Within rev-vdW-DF2, TlSeS (P21/c) (at 1.5 GPa) is found to have a longest S–X distance (X = first-shell neighbor) of 2.583 Å. C14H12O8S4 (P-1) was studied in r²SCAN+D3(BJ), where its longest S–X distance (X = first-shell neighbor) equals 1.758 Å.